orthorhombic La₂MgO₄ [#62] by DFT-r2SCAN → unit cell volume 469.0 Å³, number of atoms in the cell 28
La3Pt4Ge6 [P21/m] by DFT-r2SCAN → unit cell volume 528.6 Å³, number of formula units Z 2
tetragonal tungstia [#113] by PBE0 → unit cell volume 221.8 Å³, number of formula units Z 4
tetragonal Nb₃W₂ [#139] by r²SCAN-L → unit cell volume (Z = 2) 171.9 Å³
SrPbSSe [R3m] by MACE-MPA-0 (machine-learned potential) → unit cell volume (hexagonal axes) 350.8 Å³, number of atoms in the cell 12
rhombohedral In₄Al₃N₄Sb₃ [#160] by DFT-PBEsol → unit cell volume (hexagonal axes, 42 atoms) 825.0 Å³
orthorhombic Ce₄C₂Cl₅ [#71] by DFT-r2SCAN → unit cell volume 527.8 Å³, number of formula units Z 2
monoclinic In₂GaAlAs₄ [#8] by DFT-PBE → unit cell volume 423.2 Å³, number of formula units Z 2, volume per atom 26.45 Å³